Mg<sub>4</sub>MnO<sub>5</sub> (magnesium manganese oxide) in C2/m; r2SCAN+U; shear modulus μ 116 GPa; modulus of elasticity in tension 282 GPa; ν 0.21; ρ 3.99 g/cm^3; bulk modulus B 165 GPa; universal anisotropy index A^U 0.17
Mg3In2Ga2 in P-1; r2SCAN; shear modulus μ 16.4 GPa; modulus of elasticity in tension 44.0 GPa; ν 0.34; ρ 4.84 g/cm^3; bulk modulus B 44.3 GPa; universal anisotropy index A^U 0.80
Mg-In-Ga compound Mg<sub>4</sub>In<sub>5</sub>Ga in P4/mmm; r2SCAN; shear modulus μ 18.4 GPa; modulus of elasticity in tension 49.1 GPa; ν 0.33; ρ 5.46 g/cm^3; bulk modulus B 48.2 GPa; universal anisotropy index A^U 0.26
Ba7Al4Ge9 in Fmm2; r2SCAN; shear modulus μ 29.3 GPa; modulus of elasticity in tension 71.1 GPa; ν 0.21; ρ 4.91 g/cm^3; bulk modulus B 41.0 GPa; universal anisotropy index A^U 0.04
ZrTiGe (zirconium titanium germanide) in P-62m; r2SCAN; shear modulus μ 84.3 GPa; modulus of elasticity in tension 210 GPa; ν 0.25; ρ 6.47 g/cm^3; bulk modulus B 138 GPa; universal anisotropy index A^U 0.41
ScPtCuSn in F-43m; r2SCAN; shear modulus μ 26.9 GPa; modulus of elasticity in tension 75.6 GPa; ν 0.41; ρ 10.3 g/cm^3; bulk modulus B 137 GPa; universal anisotropy index A^U 14
Ru(SO4)2 in C2/m; r2SCAN+rVV10; shear modulus μ 13.7 GPa; modulus of elasticity in tension 34.8 GPa; ν 0.27; ρ 3.48 g/cm^3; bulk modulus B 17.5 GPa; universal anisotropy index A^U 8.1
Ca<sub>2</sub>VO<sub>4</sub> (calcium vanadium oxide) in Pbam; r2SCAN+U; shear modulus μ 80.3 GPa; modulus of elasticity in tension 203 GPa; ν 0.27; ρ 3.89 g/cm^3; bulk modulus B 144 GPa; universal anisotropy index A^U 0.31